DFT results

tetragonal MnFeAs (space group P4/nmm) by r2SCAN => colour CIELAB (L*) 77, colour CIELAB (a*) 0.00, colour CIELAB (b*) 5, colour CIELAB (C*) 5
Co3CuAl4 (space group P4/mmm) by r2SCAN => colour CIELAB (L*) 74, colour CIELAB (a*) 2, colour CIELAB (b*) 7, colour CIELAB (C*) 7
GaAgCa6 (space group No. 139) by r2SCAN => colour CIELAB (L*) 86, colour CIELAB (a*) -1, colour CIELAB (b*) 19, colour CIELAB (C*) 19
Al2AgFe (space group No. 123) by r2SCAN => colour CIELAB (L*) 73, colour CIELAB (a*) 6, colour CIELAB (b*) -3, colour CIELAB (C*) 6
PdNi2Zr2 (space group No. 127) by r2SCAN => colour CIELAB (L*) 77, colour CIELAB (a*) 5, colour CIELAB (b*) 1, colour CIELAB (C*) 5
Ru2HfGa (space group P4/mmm) by r2SCAN => colour CIELAB (L*) 71, colour CIELAB (a*) -2, colour CIELAB (b*) -2, colour CIELAB (C*) 3
SmPdAl (space group Pnma) by r2SCAN => colour CIELAB (L*) 79, colour CIELAB (a*) -1, colour CIELAB (b*) 5, colour CIELAB (C*) 5
calcium monosilicide (CaSi) (space group No. 62) by r2SCAN => colour CIELAB (L*) 73, colour CIELAB (a*) -8, colour CIELAB (b*) 10, colour CIELAB (C*) 13
Au2Zn8Ga (space group C2/m) by r2SCAN => colour CIELAB (L*) 92, colour CIELAB (a*) 0.00, colour CIELAB (b*) 3, colour CIELAB (C*) 3
Ga4IrSc (space group No. 63) by r2SCAN => colour CIELAB (L*) 81, colour CIELAB (a*) -1, colour CIELAB (b*) 2, colour CIELAB (C*) 2
ZnMg2BaSi (space group No. 107) by r2SCAN => colour CIELAB (L*) 78, colour CIELAB (a*) 3, colour CIELAB (b*) 4, colour CIELAB (C*) 5
ordered Hf0.5Ti1.5Rh (space group No. 99) by r2SCAN => colour CIELAB (L*) 82, colour CIELAB (a*) -2, colour CIELAB (b*) 5, colour CIELAB (C*) 5
Zn2Au8Hf (space group No. 12) by r2SCAN => colour CIELAB (L*) 84, colour CIELAB (a*) 1, colour CIELAB (b*) 4, colour CIELAB (C*) 4
Nb3PdC (space group Cmcm) by r2SCAN => colour CIELAB (L*) 80, colour CIELAB (a*) -2, colour CIELAB (b*) 5, colour CIELAB (C*) 6
InNi4 (space group No. 87) by r2SCAN => colour CIELAB (L*) 83, colour CIELAB (a*) 0.00, colour CIELAB (b*) 5, colour CIELAB (C*) 5
CuRhFe2 (space group No. 139) by r2SCAN => colour CIELAB (L*) 81, colour CIELAB (a*) 2, colour CIELAB (b*) 2, colour CIELAB (C*) 3
ZnRh5Mg2Si2 (space group No. 127) by r2SCAN => colour CIELAB (L*) 77, colour CIELAB (a*) -1, colour CIELAB (b*) 6, colour CIELAB (C*) 6
La2TiRh3As4 (space group P-4m2) by r2SCAN => colour CIELAB (L*) 73, colour CIELAB (a*) 3, colour CIELAB (b*) 5, colour CIELAB (C*) 6
AuPtPdSc (space group No. 119) by r2SCAN => colour CIELAB (L*) 79, colour CIELAB (a*) 0.00, colour CIELAB (b*) 8, colour CIELAB (C*) 8
ordered CaIr2Sn0.5Ge1.5 (space group No. 115) by r2SCAN => colour CIELAB (L*) 78, colour CIELAB (a*) 2, colour CIELAB (b*) 3, colour CIELAB (C*) 4
NbZr3Hf3N8 (space group No. 166) by r2SCAN => colour CIELAB (L*) 78, colour CIELAB (a*) 23, colour CIELAB (b*) 46, colour CIELAB (C*) 52
Y5Ru4Rh (space group P4/mmm) by r2SCAN => colour CIELAB (L*) 72, colour CIELAB (a*) 3, colour CIELAB (b*) 9, colour CIELAB (C*) 10
Bi4InLa2 (space group No. 115) by r2SCAN+rVV10 => colour CIELAB (L*) 77, colour CIELAB (a*) -1, colour CIELAB (b*) 0.00, colour CIELAB (C*) 1
In3AuNi2Y3 (space group No. 189) by r2SCAN => colour CIELAB (L*) 79, colour CIELAB (a*) 1, colour CIELAB (b*) 2, colour CIELAB (C*) 2
Al7Cu2La2Ca (space group No. 166) by r2SCAN => colour CIELAB (L*) 84, colour CIELAB (a*) 0.00, colour CIELAB (b*) 0.00, colour CIELAB (C*) 0.00
Y2RuZn (space group P4/mmm) by r2SCAN => colour CIELAB (L*) 77, colour CIELAB (a*) -2, colour CIELAB (b*) 9, colour CIELAB (C*) 9
Cu3Mn (space group No. 139) by r2SCAN => colour CIELAB (L*) 75, colour CIELAB (a*) 4, colour CIELAB (b*) 1, colour CIELAB (C*) 4
Li3Zn2 (space group R-3m) by r2SCAN => colour CIELAB (L*) 91, colour CIELAB (a*) -1, colour CIELAB (b*) 7, colour CIELAB (C*) 7
MoVNb (space group No. 107) by r2SCAN => colour CIELAB (L*) 83, colour CIELAB (a*) -1, colour CIELAB (b*) 2, colour CIELAB (C*) 2
Pd3CaSr2Sb4 (space group No. 115) by r2SCAN+rVV10 => colour CIELAB (L*) 63, colour CIELAB (a*) 6, colour CIELAB (b*) -4, colour CIELAB (C*) 7
Y6Ge3Se2S (space group C2/m) by r2SCAN => colour CIELAB (L*) 65, colour CIELAB (a*) 3, colour CIELAB (b*) 1, colour CIELAB (C*) 3
AlNiCu2 (space group No. 59) by r2SCAN => colour CIELAB (L*) 82, colour CIELAB (a*) 2, colour CIELAB (b*) 6, colour CIELAB (C*) 6